DFT results

Within r2SCAN+rVV10 shifted to the HSE06 gap, C10H18O4Sn2 (P-1, No. 2) is found to have a direct optical absorption onset E_onset at 1 μm⁻¹ of 4.76 eV, a theoretical energy difference ΔE (absorption onset minus band gap) of 0.30 eV, a direct optical absorption onset E_onset at 10 μm⁻¹ of 4.85 eV, an optical absorption coefficient for vertical transitions at a wavelength of 589 nm of 0.00 per μm and an ideal PCE at 0.5 μm absorber thickness (direct transitions only) of 0.0 %.

Within r2SCAN+rVV10 shifted to the HSE06 gap, PtO2 (R-3m, No. 166) is found to have a direct optical absorption onset E_onset at 1 μm⁻¹ of 3.65 eV, a theoretical energy difference ΔE (absorption onset minus band gap) of 0.60 eV, a direct optical absorption onset E_onset at 10 μm⁻¹ of 3.82 eV, an optical absorption coefficient for vertical transitions at a wavelength of 589 nm of 0.00 per μm and an ideal PCE at 0.5 μm absorber thickness (direct transitions only) of 0.6 %.

Within r2SCAN+rVV10 shifted to the HSE06 gap, Hg3K2Br8 (C2/m, No. 12) is found to have a direct optical absorption onset E_onset at 1 μm⁻¹ of 3.69 eV, a theoretical energy difference ΔE (absorption onset minus band gap) of 0.32 eV, a direct optical absorption onset E_onset at 10 μm⁻¹ of 4.00 eV, an optical absorption coefficient for vertical transitions at a wavelength of 589 nm of 0.00 per μm and an ideal PCE at 0.5 μm absorber thickness (direct transitions only) of 0.5 %.

Within r2SCAN+U shifted to the HSE06 gap, W2Ni2CaSr3O12 (P1, No. 1) is found to have a direct optical absorption onset E_onset at 1 μm⁻¹ of 4.56 eV, a theoretical energy difference ΔE (absorption onset minus band gap) of 0.16 eV, a direct optical absorption onset E_onset at 10 μm⁻¹ of 4.65 eV, an optical absorption coefficient for vertical transitions at a wavelength of 589 nm of 0.00 per μm and an ideal PCE at 0.5 μm absorber thickness (direct transitions only) of 0.0 %.

Na3Cs2Cl5 (Immm, No. 71) was studied in r2SCAN+rVV10 shifted to the HSE06 gap, where its direct optical absorption onset E_onset at 1 μm⁻¹ equals 5.91 eV, its theoretical energy difference ΔE (absorption onset minus band gap) equals 0.13 eV, its direct optical absorption onset E_onset at 10 μm⁻¹ equals 6.99 eV, its optical absorption coefficient for vertical transitions at a wavelength of 589 nm equals 0.00 per μm and its ideal PCE at 0.5 μm absorber thickness (direct transitions only) equals 0.0 %.

Within r2SCAN shifted to the HSE06 gap, CdHPO3 (R-3) is found to have a direct optical absorption onset E_onset at 1 μm⁻¹ of 6.02 eV, a theoretical energy difference ΔE (absorption onset minus band gap) of 0.72 eV, a direct optical absorption onset E_onset at 10 μm⁻¹ of 6.62 eV, an optical absorption coefficient for vertical transitions at a wavelength of 589 nm of 0.00 per μm and an ideal PCE at 0.5 μm absorber thickness (direct transitions only) of 0.0 %.

Within r2SCAN shifted to the HSE06 gap, AgPbInF6 (P42nm) is found to have a direct optical absorption onset E_onset at 1 μm⁻¹ of 5.04 eV, a theoretical energy difference ΔE (absorption onset minus band gap) of 0.21 eV, a direct optical absorption onset E_onset at 10 μm⁻¹ of 5.13 eV, an optical absorption coefficient for vertical transitions at a wavelength of 589 nm of 0.00 per μm and an ideal PCE at 0.5 μm absorber thickness (direct transitions only) of 0.0 %.

Bi2O2F6 (P21/c, No. 14) was studied in r2SCAN shifted to the HSE06 gap, where its direct optical absorption onset E_onset at 1 μm⁻¹ equals 4.37 eV, its theoretical energy difference ΔE (absorption onset minus band gap) equals 0.13 eV, its direct optical absorption onset E_onset at 10 μm⁻¹ equals 6.92 eV, its optical absorption coefficient for vertical transitions at a wavelength of 589 nm equals 0.00 per μm and its ideal PCE at 0.5 μm absorber thickness (direct transitions only) equals 0.0 %.

Within r2SCAN+U shifted to the HSE06 gap, CrCdRbF6 (Imma, No. 74) is found to have a direct optical absorption onset E_onset at 1 μm⁻¹ of 6.17 eV, a theoretical energy difference ΔE (absorption onset minus band gap) of 1.07 eV, a direct optical absorption onset E_onset at 10 μm⁻¹ of 7.76 eV, an optical absorption coefficient for vertical transitions at a wavelength of 589 nm of 0.00 per μm and an ideal PCE at 0.5 μm absorber thickness (direct transitions only) of 0.0 %.

AuYOSe (P21, No. 4) was studied in r2SCAN shifted to the HSE06 gap, where its direct optical absorption onset E_onset at 1 μm⁻¹ equals 2.98 eV, its theoretical energy difference ΔE (absorption onset minus band gap) equals 0.29 eV, its direct optical absorption onset E_onset at 10 μm⁻¹ equals 3.30 eV, its optical absorption coefficient for vertical transitions at a wavelength of 589 nm equals 0.00 per μm and its ideal PCE at 0.5 μm absorber thickness (direct transitions only) equals 5.0 %.

SnZr3O8 (I-42m, No. 121) was studied in r2SCAN shifted to the HSE06 gap, where its direct optical absorption onset E_onset at 1 μm⁻¹ equals 5.63 eV, its theoretical energy difference ΔE (absorption onset minus band gap) equals 0.13 eV, its direct optical absorption onset E_onset at 10 μm⁻¹ equals 5.78 eV, its optical absorption coefficient for vertical transitions at a wavelength of 589 nm equals 0.00 per μm and its ideal PCE at 0.5 μm absorber thickness (direct transitions only) equals 0.0 %.

Within r2SCAN+rVV10 shifted to the HSE06 gap, Mg2BeCl6 (C2/c) is found to have a direct optical absorption onset E_onset at 1 μm⁻¹ of 6.89 eV, a theoretical energy difference ΔE (absorption onset minus band gap) of 0.11 eV, a direct optical absorption onset E_onset at 10 μm⁻¹ of 7.63 eV, an optical absorption coefficient for vertical transitions at a wavelength of 589 nm of 0.00 per μm and an ideal PCE at 0.5 μm absorber thickness (direct transitions only) of 0.0 %.